Calculated properties

r²SCAN predicts that LaAl2B28 (space group P1) has a stiffness matrix element C45 of 13.6 GPa, a stiffness matrix element C46 of -3.6 GPa and a stiffness matrix element C56 of -0.4 GPa.
r²SCAN predicts that CoRhAs6 (space group C2/m) has a stiffness matrix element C46 of -0.1 GPa.
r²SCAN gives Pd3Au2Al2 (space group C2/m) a stiffness matrix element C44 of 72.0 GPa, a stiffness matrix element C55 of 32.0 GPa, a stiffness matrix element C66 of 70.6 GPa, a stiffness matrix element C15 of -6.4 GPa, a stiffness matrix element C25 of 6.6 GPa and a stiffness matrix element C35 of 15.5 GPa.
r²SCAN predicts that Cr4Al11 (space group P-1) has a stiffness matrix element C24 of -3.3 GPa, a stiffness matrix element C25 of 9.0 GPa, a stiffness matrix element C26 of -7.5 GPa, a stiffness matrix element C34 of 1.8 GPa, a stiffness matrix element C35 of -2.1 GPa and a stiffness matrix element C36 of 15.6 GPa.
r²SCAN gives Sr3MgAl (space group Cmcm) a stiffness matrix element C11 of 42.8 GPa, a stiffness matrix element C12 of 14.4 GPa, a stiffness matrix element C13 of 5.8 GPa, a stiffness matrix element C22 of 29.6 GPa, a stiffness matrix element C23 of 13.9 GPa and a stiffness matrix element C33 of 43.4 GPa.
r²SCAN+rVV10 gives Ba2InSbTe5 (space group Pnma) a stiffness matrix element C11 of 47.5 GPa, a stiffness matrix element C12 of 31.1 GPa, a stiffness matrix element C13 of 20.7 GPa, a stiffness matrix element C22 of 66.3 GPa, a stiffness matrix element C23 of 19.2 GPa and a stiffness matrix element C33 of 47.8 GPa.
r²SCAN gives ScZr2NiAu2Al3 (space group Amm2) a stiffness matrix element C11 of 167 GPa, a stiffness matrix element C12 of 123 GPa, a stiffness matrix element C13 of 117 GPa, a stiffness matrix element C22 of 193 GPa, a stiffness matrix element C23 of 86.8 GPa and a stiffness matrix element C33 of 208 GPa.
r²SCAN gives Mn3CoSi (space group P213) a stiffness matrix element C11 of 241 GPa, a stiffness matrix element C12 of 75.5 GPa and a stiffness matrix element C44 of 90.5 GPa.
r²SCAN predicts that Na (space group Im-3m) has a stiffness matrix element C11 of 8.7 GPa, a stiffness matrix element C12 of 7.1 GPa and a stiffness matrix element C44 of 6.3 GPa. When it is measured, the C11 is 7.59 GPa (bcc), the C12 is 6.1 GPa (bcc, single crystal, 298 K) and the C44 is 4.2 GPa (cubic, single crystal, 298 K, adiabatic).
r²SCAN predicts that Au2S (space group Pn-3m) has a stiffness matrix element C11 of 82.6 GPa, a stiffness matrix element C12 of 75.9 GPa and a stiffness matrix element C44 of 5.9 GPa.
r²SCAN predicts that Ba2Pd6ZnGe (space group C2/m) has a stiffness matrix element C46 of -9.2 GPa.
r²SCAN+U gives GdNi2O4 (space group C2/c) a stiffness matrix element C46 of 9.0 GPa.
r²SCAN predicts that CuMgGeO4 (space group Imma) has a stiffness matrix element C11 of 275 GPa, a stiffness matrix element C12 of 66.8 GPa, a stiffness matrix element C13 of 144 GPa, a stiffness matrix element C22 of 350 GPa, a stiffness matrix element C23 of 128 GPa and a stiffness matrix element C33 of 229 GPa.
r²SCAN gives Sr8Si11 (space group Imm2) a stiffness matrix element C44 of 31.6 GPa, a stiffness matrix element C55 of 34.7 GPa and a stiffness matrix element C66 of 44.3 GPa.
r²SCAN predicts that Nb3Si (space group I-4) has a stiffness matrix element C11 of 240 GPa, a stiffness matrix element C12 of 170 GPa, a stiffness matrix element C13 of 135 GPa, a stiffness matrix element C33 of 311 GPa, a stiffness matrix element C44 of 72.2 GPa and a stiffness matrix element C66 of 97.7 GPa.
r²SCAN gives CoGa2Al6 (space group P-62m) a stiffness matrix element C11 of 178 GPa, a stiffness matrix element C12 of 53.2 GPa, a stiffness matrix element C13 of 61.1 GPa, a stiffness matrix element C33 of 98.1 GPa and a stiffness matrix element C44 of 35.8 GPa.
r²SCAN predicts that Ti6Ni7Al16 (space group Fm-3m) has a stiffness matrix element C11 of 262 GPa, a stiffness matrix element C12 of 85.1 GPa and a stiffness matrix element C44 of 115 GPa.
r²SCAN gives FePt3 (space group Pmmn) a stiffness matrix element C11 of 377 GPa, a stiffness matrix element C12 of 169 GPa, a stiffness matrix element C13 of 189 GPa, a stiffness matrix element C22 of 357 GPa, a stiffness matrix element C23 of 194 GPa and a stiffness matrix element C33 of 350 GPa.
r²SCAN predicts that BaPd3P (space group P4/nmm) has a stiffness matrix element C11 of 126 GPa, a stiffness matrix element C12 of 68.8 GPa, a stiffness matrix element C13 of 95.4 GPa, a stiffness matrix element C33 of 142 GPa, a stiffness matrix element C44 of 42.1 GPa and a stiffness matrix element C66 of 42.1 GPa.
r²SCAN+rVV10 and r²SCAN predicts that ordered SnSe1.5S0.5 (space group Pm) has a stiffness matrix element C44 of 42.4 GPa, a stiffness matrix element C55 of 9.0 GPa, a stiffness matrix element C66 of 9.0 GPa, a stiffness matrix element C15 of 0.0 GPa, a stiffness matrix element C25 of -0.9 GPa and a stiffness matrix element C35 of 1.1 GPa.
r²SCAN+U+rVV10 predicts that MgCo5MnO12 (space group P1) has a stiffness matrix element C11 of 356 GPa, a stiffness matrix element C12 of 101 GPa, a stiffness matrix element C13 of 29.0 GPa, a stiffness matrix element C22 of 351 GPa, a stiffness matrix element C23 of 28.6 GPa and a stiffness matrix element C33 of 83.6 GPa.
r²SCAN predicts that Sr2Sn(OH)8 (space group P21/c) has a stiffness matrix element C46 of 2.7 GPa.
r²SCAN gives Zr6AgTe2 (space group P-62m) a stiffness matrix element C11 of 189 GPa, a stiffness matrix element C12 of 90.5 GPa, a stiffness matrix element C13 of 82.6 GPa, a stiffness matrix element C33 of 160 GPa and a stiffness matrix element C44 of 57.0 GPa.
r²SCAN+rVV10 gives CdBe4Te5 (space group I-4m2) a stiffness matrix element C11 of 106 GPa, a stiffness matrix element C12 of 20.1 GPa, a stiffness matrix element C13 of 40.8 GPa, a stiffness matrix element C33 of 94.3 GPa, a stiffness matrix element C44 of 37.5 GPa and a stiffness matrix element C66 of 23.3 GPa.
r²SCAN predicts that CeMg3 (space group Fm-3m) has a stiffness matrix element C11 of 62.1 GPa, a stiffness matrix element C12 of 24.4 GPa and a stiffness matrix element C44 of 42.0 GPa.
r²SCAN+U+rVV10 predicts that CuCoF6 (space group C2/m) has a stiffness matrix element C11 of 221 GPa, a stiffness matrix element C12 of 12.5 GPa, a stiffness matrix element C13 of 113 GPa, a stiffness matrix element C22 of 45.0 GPa, a stiffness matrix element C23 of 15.4 GPa and a stiffness matrix element C33 of 190 GPa.
r²SCAN+rVV10 predicts that ordered InTe0.5S2.5 (space group P1) has a stiffness matrix element C44 of 11.9 GPa, a stiffness matrix element C55 of 7.6 GPa, a stiffness matrix element C66 of 17.6 GPa, a stiffness matrix element C14 of 0.2 GPa, a stiffness matrix element C15 of -2.5 GPa and a stiffness matrix element C16 of -4.5 GPa.
r²SCAN+U predicts that Ca2HfVO6 (space group P2_1/c) has a stiffness matrix element C44 of 102 GPa, a stiffness matrix element C55 of 87.2 GPa, a stiffness matrix element C66 of 114 GPa, a stiffness matrix element C15 of -4.7 GPa, a stiffness matrix element C25 of 2.9 GPa and a stiffness matrix element C35 of -4.1 GPa.
r²SCAN+rVV10 predicts that C16H14Cl2N2O2 (space group P-1) has a stiffness matrix element C24 of -2.6 GPa, a stiffness matrix element C25 of 0.1 GPa, a stiffness matrix element C26 of -7.1 GPa, a stiffness matrix element C34 of -2.5 GPa, a stiffness matrix element C35 of 8.3 GPa and a stiffness matrix element C36 of -2.0 GPa.
r²SCAN predicts that La2CuIn8 (space group P4/mmm) has a stiffness matrix element C11 of 95.3 GPa, a stiffness matrix element C12 of 34.4 GPa, a stiffness matrix element C13 of 39.8 GPa, a stiffness matrix element C33 of 99.0 GPa, a stiffness matrix element C44 of 20.6 GPa and a stiffness matrix element C66 of 35.1 GPa.
r²SCAN gives BaPdIn2Sn (space group I4mm) a stiffness matrix element C11 of 90.7 GPa, a stiffness matrix element C12 of 27.2 GPa, a stiffness matrix element C13 of 47.8 GPa, a stiffness matrix element C33 of 87.2 GPa, a stiffness matrix element C44 of 26.0 GPa and a stiffness matrix element C66 of 26.5 GPa.
r²SCAN+U predicts that Ca2Fe2O5 (space group Pbam) has a stiffness matrix element C11 of 182 GPa, a stiffness matrix element C12 of 93.9 GPa, a stiffness matrix element C13 of 118 GPa, a stiffness matrix element C22 of 137 GPa, a stiffness matrix element C23 of 138 GPa and a stiffness matrix element C33 of 201 GPa.